Calculated properties

crystal & space group & method & result \\
\hline
CuAl3P2Se2 & P-4m2, No. 115 & MACE-MPA-0 (machine-learned potential) & volume of the unit cell (Z = 1) 172.1 Å³ \\
BPH3F5 & P-1, No. 2 & r2SCAN+D4 & unit cell volume (20 atoms) 215.0 Å³ \\
CoS & I4/m, No. 87 & DFT (PBEsol) & volume of the conventional unit cell (Z = 8) 212.1 Å³ \\
Y2CuZn4Ga3 & P-4m2, No. 115 & hybrid DFT (HSE06) & volume of the unit cell (Z = 1) 180.5 Å³ \\
Y2O2(CO3) & C2/c, No. 15 & DFT (r2SCAN) & unit-cell volume (Z = 12) 1163 Å³ \\
Fe3CoNi8 & P2/m, No. 10 & DFT (LDA) & volume of the unit cell (12 atoms) 122.7 Å³; volume per atom 10.22 Å³ \\
VSSe & P63mc, No. 186 & PBE+D3(BJ) & unit cell volume (Z = 2) 105.4 Å³ \\
Ca2V2O7 & P-1, No. 2 & DFT (r2SCAN) & volume of the conventional unit cell (44 atoms) 577.7 Å³ \\
BaFeIO6 & P312 & DFT (r2SCAN) & volume of the conventional unit cell 136.6 Å³; number of atoms in the cell 9 \\
Co4BP3 & Pm, No. 6 & DFT (r2SCAN) & unit cell volume 83.44 Å³; number of formula units Z 1 \\
CdSb-type ZnAs & - & HSE06+D3 & unit-cell volume (16 atoms) 298.9 Å³ \\
GdCo2Ga2 & I4/mmm, No. 139 & DFT (r2SCAN) & unit-cell volume 162.6 Å³; number of atoms in the cell 10 \\
RhAsS & Pmn21 & DFT (r2SCAN) & cell volume V 101.0 Å³; number of atoms in the cell 6 \\
Zr5Sc3Fe2Co6 & C2, No. 5 & DFT (r2SCAN) & volume of the conventional unit cell (32 atoms) 512.8 Å³; volume per atom 16.02 Å³ \\
Sc5InN6 & P2/m, No. 10 & TPSS & conventional cell volume 140.7 Å³; number of formula units Z 1; volume per atom 11.72 Å³ \\
HgTe & P42/mnm, No. 136 & TM & volume of the unit cell (Z = 4) 294.4 Å³ \\